DFT results

Q: What does revTPSS give for O9Pb3SnTi2 (No. 6) (remark: doubtful)?
A: The hole conductivity effective mass (directional harmonic mean) is 0.571 m_e.

Task: estimate the TASK result for In2S3Te2 (No. 12).
Answer: hole conductivity effective mass (directional harmonic mean) 0.273 m_e

Q: What does DFT (PBEsol) give for Cs3O4Re (No. 121)?
A: The hole conductivity effective mass (directional harmonic mean) is 2.667 m_e.

Task: estimate the rev-vdW-DF2 result for S (No. 154) (at 1.5 GPa).
Answer: hole conductivity effective mass (directional harmonic mean) 1.384 m_e

Task: estimate the r²SCAN+D3(BJ) result for Cl3CoLi (No. 36).
Answer: hole conductivity effective mass (directional harmonic mean) 3.585 m_e and maximum site-projected spin moment 2.577 Bohr magnetons

Task: estimate the HSE06 hybrid DFT result for ordered Zn0.5Hg0.5S0.75Se0.25 (No. 6) (remark: doubtful).
Answer: hole conductivity effective mass (directional harmonic mean) 0.639 m_e

Task: estimate the rVV10 result for COS (No. 160) (-1% biaxial strain in the (10-10) plane) (remark: doubtful).
Answer: hole conductivity effective mass (directional harmonic mean) 3.433 m_e

Task: estimate the TASK result for IO6PbSc (No. 149).
Answer: hole conductivity effective mass (directional harmonic mean) 0.694 m_e

Task: estimate the SCAN+rVV10 result for MgO6Ta2 (No. 136).
Answer: hole conductivity effective mass (directional harmonic mean) 1.972 m_e

Task: estimate the DFT-LDA result for CLi2N2 (No. 139) (+0.5% biaxial strain in the (001) plane).
Answer: hole conductivity effective mass (directional harmonic mean) 1.044 m_e, strain energy E_s -0.032 meV per atom and average in-plane stress (tensile positive) 0.364 GPa

Q: What does DFT (PBEsol) give for Ba4BiTeSBr (I-4m2)?
A: The hole conductivity effective mass (directional harmonic mean) is 0.324 m_e.

Q: What does r2SCAN meta-GGA give for Be2Se3Te2Zn3 (No. 160) (at 1 GPa)?
A: The hole conductivity effective mass (directional harmonic mean) is 0.329 m_e.

Task: estimate the DFT (PBEsol) result for ordered Li0.2K0.4Rb0.4F (No. 12) (remark: doubtful).
Answer: hole conductivity effective mass (directional harmonic mean) 5.423 m_e

Q: What does r2SCAN meta-GGA give for AgCu2Se4V (No. 111)?
A: The hole conductivity effective mass (directional harmonic mean) is 0.644 m_e.

Task: estimate the WC result for ordered PbMg0.5Zn0.5S2 (No. 6) (on the lattice of Pb2MgZnSe4) (remark: doubtful: a control may not isolate what it is meant to, or may not be quite as described).
Answer: hole conductivity effective mass (directional harmonic mean) 1.294 m_e

Task: estimate the TASK result for PbZn2O3 (Immm).
Answer: hole conductivity effective mass (directional harmonic mean) 0.965 m_e

Q: What does DFT (PBEsol) give for ordered In0.6Al0.4P (No. 5)?
A: The hole conductivity effective mass (directional harmonic mean) is 0.238 m_e, the Voigt–Reuss–Hill shear modulus is 37.47 GPa, the Hill-averaged Young's modulus is 96.43 GPa, the VRH Poisson's ratio is 0.287 and the Vickers hardness (empirical model) is 5.658 GPa.

Task: estimate the N12 result for ordered CdHf0.5Ti0.5O3 (No. 146) (+3% uniaxial strain along [0001]) (remark: doubtful).
Answer: hole conductivity effective mass (directional harmonic mean) 1.777 m_e

Q: What does rev-vdW-DF2 give for C6NH6Br3 (No. 11) (-3% biaxial strain in the (001) plane, other dimensions held) (remark: doubtful)?
A: The hole conductivity effective mass (directional harmonic mean) is 2.122 m_e.

Task: estimate the BEEF-vdW result for ordered Cd0.6Hg0.4S (No. 44).
Answer: hole conductivity effective mass (directional harmonic mean) 0.173 m_e, Voigt–Reuss–Hill shear modulus 13.98 GPa, Hill-averaged Young's modulus 38.23 GPa, VRH Poisson's ratio 0.367 and polycrystalline P-wave velocity 3.479 km/s

Q: What does DFT-LDA give for HfMg3N6TiZr (No. 5)?
A: The hole conductivity effective mass (directional harmonic mean) is 0.449 m_e.

Task: estimate the DFT-LDA result for Ag2MgS4Sn (No. 121).
Answer: hole conductivity effective mass (directional harmonic mean) 0.272 m_e

Q: What does mBJ give for Al2BaS2Se2 (No. 66)?
A: The hole conductivity effective mass (directional harmonic mean) is 0.954 m_e.

Q: What does DFT (PBEsol) give for CdAl4As2P2S (Pm)?
A: The hole conductivity effective mass (directional harmonic mean) is 0.353 m_e, the median of the energy distribution of optical transitions is 4.571 eV and the E_mix (ref. CdAl4P4S and CdAl4As4S, both R3m) is 4.377 meV per atom.